cubic perovskite SrTiO3, gap: HSE06, wavelength: 589, thickness: 500 by r2SCAN with independent particles and HSE06's gap -> difference in optical absorption threshold between polarizations 0.00 eV, absorption coefficient at 589 nm 0.00 per μm, theoretical maximum solar cell efficiency for a film 500 nm thick 0.4 %, ion-clamped dielectric constant within the independent-particle approximation (IPA) 4.96, reciprocal dispersive power 18.4 [observed: electronic permittivity 6.2 (from n squared)]